Formula; Symmetry; System; Functional; Remark; Result
Y2Fe2Si2C; C2/m; -; r2SCAN; With all its spins parallel, the crystal lies 48 meV per spin above this order in r2SCAN, which is far less than in the model. So its spins don't follow the model, and none of these values can be relied on; mean combined spin moment of each Fe atom and the polarization it induces 1.38 μ_B
monoclinic SrAs2O4; C2/m; -; r2SCAN+rVV10; -; "hole density-of-states effective mass 7.9 mₑ; valence band effective density of states Nv at 300 K 5.6e+20 per cm³; energy separation between the two highest valence bands 0.00 eV"
iron incorporated on aluminum, gallium or indium sites at the interface between In0.5Al0.5P and the In0.5Ga0.5P(001) substrate; -; impurity sheet density 1.55×10¹⁴ cm⁻²; r2SCAN; -; "E(In site, bulk In0.5Ga0.5P) − E(main interface site) 0.05 eV; E(Ga site, bulk In0.5Ga0.5P) − E(main interface site) -0.01 eV; relative energy when substituting for Ga in the 8th In0.5Ga0.5P atomic layer (main interface site = 0) -0.01 eV; site energy w.r.t. the main interface site (substituting for In, 4th In0.5Ga0.5P atomic layer) 0.05 eV; site energy w.r.t. the main interface site (substituting for Ga, 4th In0.5Ga0.5P atomic layer) 0.00 eV; solute energy relative to the main interface site (substituted for Ga, second atomic layer on the In0.5Ga0.5P side) 0.01 eV"
NaLi2VS4; I-42m; -; r2SCAN; -; "electron density-of-states effective mass 2.8 mₑ; conduction-band effective DOS at 300 K 1.2e+20 per cm³; CB1–CB2 separation 0.00 eV; effective mass (holes) 1.7 mₑ; hole density-of-states effective mass 2.6 mₑ; valence band effective density of states Nv at 300 K 1e+20 per cm³"
orthorhombic CaPtCd2; Pnma; -; r2SCAN; -; "shortest Pt–Cd distance 2.77 angstrom; shortest Ca–Pt distance 2.96 angstrom"
orthorhombic Th2AlSi2; Immm; -; r2SCAN; -; "Vzz at the Th nucleus 15.9 ×10²¹ V/m²; electric field gradient asymmetry η at the thorium nucleus 0.43; Th quadrupolar coupling magnitude 1199 MHz; max. NQR freq. (Th) 348 MHz; Vzz at the Al nucleus -2.72 ×10²¹ V/m²; electric field gradient asymmetry η at the aluminum nucleus 0.25"
Rb2PaAt6; Fm-3m; -; r2SCAN+rVV10; -; "Vzz at the Rb nucleus 0.00 ×10²¹ V/m²; Vzz at the At nucleus 13.9 ×10²¹ V/m²; electric field gradient asymmetry η at the astatine nucleus 0.00"
monoclinic ordered Ge0.3125Si0.6875; Cm; N_Ge, Wyck. 2a, frac. coords. 0.53 0 0.61; DD-RSH-CAM; -; "ε(1+/0) − Ev 0.14 eV; Ec − ε(1+/0) 0.84 eV; ε(0/1-) − Ev 0.71 eV; Ec − ε(0/1-) 0.26 eV"
rhombohedral InGa3P3Bi; R3m; -; MACE-MPA-0 (machine-learned potential); -; lowest q = 0 optical phonon frequency ν_opt (minus sign if imaginary) 21.78 cm⁻¹
Aurivillius-phase SrBi2Ta2O9; Cmc2_1; vacancy-mediated Sr self-diffusion, ion charge: 2, path: the easiest; HSE06 on a learned potential's paths; -; migration barrier Em 4.06 eV
monoclinic ordered YGe0.5Si0.5; P2_1/m; (10-1)-oriented surface; r2SCAN; -; surface energy γ 1.06 J m⁻²
orthorhombic Te2SeO7; Pmn2_1; -; r2SCAN; -; magnetic moment per atom 0.00 Bohr magnetons per atom
tetragonal NpMn2Ge2; I4/mmm; -; r2SCAN; -; D(EF) with spin-orbit interaction 0.28 per eV per atom
monoclinic C6H8CoO4; C2/c; -; r2SCAN+rVV10; -; Co magnetic moment 2.55 μ_B
orthorhombic TiVO4; Pmn2_1; -; r2SCAN+U; -; "valence band effective density of states Nv at 300 K 2.5e+20 per cm³; spacing between the uppermost valence band and the next one of like spin 0.00 eV; energy spacing ΔE between the α- and β-spin valence-band tops 1.54 eV"
orthorhombic ZrAuAl; Pnma; -; r2SCAN; -; "Zr-4d N(EF) per eV per Zr atom 0.90; Au-5d N(EF) per eV per Au atom 0.11; Al-3p N(EF) per eV per Al atom 0.19"